Computed values

compound  symmetry  system  method  remark  result
silver cobalt sulfide (AgCoS₂)  R-3m  mobile holes (h⁺)  HSE06 + SOC  -  Seebeck coefficient at 300 K (doping 1e+18 per cm³) 476 μV/K; Seebeck coefficient at 300 K (doping 1e+19 per cm³) 285 μV/K; Seebeck coefficient at 300 K (doping 1e+20 per cm³) 138 μV/K; Seebeck coefficient at 300 K (doping 1e+21 per cm³) 46 μV/K
silver tetrachloroaurate  C2/c  n-type carriers  HSE06 + SOC  -  Seebeck coefficient at 300 K (doping 1e+18 per cm³) -524 μV/K; Seebeck coefficient at 300 K (doping 1e+19 per cm³) -328 μV/K; Seebeck coefficient at 300 K (doping 1e+20 per cm³) -149 μV/K; Seebeck coefficient at 300 K (doping 1e+21 per cm³) -30 μV/K
cesium magnesium iodide  P6₃/mmc  n-type carriers  r²SCAN + SOC  -  Seebeck coefficient at 300 K (doping 1e+18 per cm³) -456 μV/K; Seebeck coefficient at 300 K (doping 1e+19 per cm³) -263 μV/K; Seebeck coefficient at 300 K (doping 1e+20 per cm³) -104 μV/K; Seebeck coefficient at 300 K (doping 1e+21 per cm³) -26 μV/K
TaSeO₅  P1  n-type carriers  r²SCAN + SOC  -  Seebeck coefficient at 300 K (doping 1e+18 per cm³) -547 μV/K; Seebeck coefficient at 300 K (doping 1e+19 per cm³) -352 μV/K; Seebeck coefficient at 300 K (doping 1e+20 per cm³) -178 μV/K; Seebeck coefficient at 300 K (doping 1e+21 per cm³) -55 μV/K
CsSnF3  Pnma  electrons  HSE06 + SOC  -  Seebeck coefficient at 300 K (doping 1e+18 per cm³) -603 μV/K; Seebeck coefficient at 300 K (doping 1e+19 per cm³) -406 μV/K; Seebeck coefficient at 300 K (doping 1e+20 per cm³) -214 μV/K; Seebeck coefficient at 300 K (doping 1e+21 per cm³) -73 μV/K
cubic ruthenium diselenide  -  mobile holes (h⁺)  r²SCAN + SOC  The undoped crystal's own electrons and holes change the coefficient by 10 μV/K or more up to 10¹⁹ per cm³ at 600 K and up to 10²⁰ at 900 K, and the second set's often at heavier doping and lower temperature too. Those values, of which some even have their sign reversed, hang on the gap, and on giving electrons and holes the same relaxation time. r2SCAN usually makes a gap too narrow. HSE06 gives these bands a gap of 1.24 eV  Seebeck coefficient at 300 K (doping 1e+18 per cm³) 750 μV/K; Seebeck coefficient at 300 K (doping 1e+19 per cm³) 553 μV/K; Seebeck coefficient at 300 K (doping 1e+20 per cm³) 359 μV/K; Seebeck coefficient at 300 K (doping 1e+21 per cm³) 193 μV/K
magnesium zinc arsenide (MgZn₂As₂)  P-3m1  n-type carriers  HSE06 + SOC  -  Seebeck coefficient at 300 K (doping 1e+18 per cm³) -439 μV/K; Seebeck coefficient at 300 K (doping 1e+19 per cm³) -246 μV/K; Seebeck coefficient at 300 K (doping 1e+20 per cm³) -88 μV/K; Seebeck coefficient at 300 K (doping 1e+21 per cm³) -29 μV/K
La2W3O12  C2/c  electrons  r²SCAN + SOC  -  Seebeck coefficient at 300 K (doping 1e+18 per cm³) -593 μV/K; Seebeck coefficient at 300 K (doping 1e+19 per cm³) -396 μV/K; Seebeck coefficient at 300 K (doping 1e+20 per cm³) -204 μV/K; Seebeck coefficient at 300 K (doping 1e+21 per cm³) -47 μV/K
α-Al₄SiC₄  -  n-type carriers  r²SCAN + SOC  -  Seebeck coefficient at 300 K (doping 1e+18 per cm³) -459 μV/K; Seebeck coefficient at 300 K (doping 1e+19 per cm³) -265 μV/K; Seebeck coefficient at 300 K (doping 1e+20 per cm³) -102 μV/K; Seebeck coefficient at 300 K (doping 1e+21 per cm³) -26 μV/K
K2Si4O9  P63/m  holes  r²SCAN + SOC  -  Seebeck coefficient at 300 K (doping 1e+18 per cm³) 696 μV/K; Seebeck coefficient at 300 K (doping 1e+19 per cm³) 497 μV/K; Seebeck coefficient at 300 K (doping 1e+20 per cm³) 301 μV/K; Seebeck coefficient at 300 K (doping 1e+21 per cm³) 120 μV/K
lead tin telluride (PbSnTe₂)  R3m  mobile holes (h⁺)  r²SCAN + SOC  The undoped crystal's own electrons and holes change the coefficient by 10 μV/K or more up to 10¹⁹ per cm³ at 300 K, up to 10²⁰ at 600 K and up to 10²⁰ at 900 K, and the second set's often at heavier doping and lower temperature too. Those values, of which some even have their sign reversed, hang on the gap, and on giving electrons and holes the same relaxation time. r2SCAN usually makes a gap too narrow. HSE06 gives these bands a gap of 0.16 eV  Seebeck coefficient at 300 K (doping 1e+19 per cm³) 124 μV/K; Seebeck coefficient at 300 K (doping 1e+20 per cm³) 98 μV/K; Seebeck coefficient at 300 K (doping 1e+21 per cm³) 24 μV/K
double perovskite Sr₂YSbO₆  -  mobile holes (h⁺)  HSE06 + SOC  The holes are so heavy that they may hop rather than move in bands, which the calculation assumes  Seebeck coefficient at 300 K (doping 1e+18 per cm³) 786 μV/K; Seebeck coefficient at 300 K (doping 1e+19 per cm³) 588 μV/K; Seebeck coefficient at 300 K (doping 1e+20 per cm³) 390 μV/K; Seebeck coefficient at 300 K (doping 1e+21 per cm³) 199 μV/K
cesium bismuth oxide (CsBiO₂)  C2/c  mobile holes (h⁺)  HSE06 + SOC  -  Seebeck coefficient at 300 K (doping 1e+18 per cm³) 674 μV/K; Seebeck coefficient at 300 K (doping 1e+19 per cm³) 476 μV/K; Seebeck coefficient at 300 K (doping 1e+20 per cm³) 282 μV/K; Seebeck coefficient at 300 K (doping 1e+21 per cm³) 112 μV/K
lead sesquioxide  R-3  mobile holes (h⁺)  HSE06 + SOC  -  Seebeck coefficient at 300 K (doping 1e+18 per cm³) 669 μV/K; Seebeck coefficient at 300 K (doping 1e+19 per cm³) 471 μV/K; Seebeck coefficient at 300 K (doping 1e+20 per cm³) 273 μV/K; Seebeck coefficient at 300 K (doping 1e+21 per cm³) 88 μV/K
lithium niobium oxide (Li₇NbO₆)  R3  mobile holes (h⁺)  HSE06 + SOC  -  Seebeck coefficient at 300 K (doping 1e+18 per cm³) 596 μV/K; Seebeck coefficient at 300 K (doping 1e+19 per cm³) 399 μV/K; Seebeck coefficient at 300 K (doping 1e+20 per cm³) 211 μV/K; Seebeck coefficient at 300 K (doping 1e+21 per cm³) 91 μV/K
YCuSeS  P3m1  n-type carriers  HSE06 + SOC  -  Seebeck coefficient at 300 K (doping 1e+18 per cm³) -680 μV/K; Seebeck coefficient at 300 K (doping 1e+19 per cm³) -482 μV/K; Seebeck coefficient at 300 K (doping 1e+20 per cm³) -285 μV/K; Seebeck coefficient at 300 K (doping 1e+21 per cm³) -100 μV/K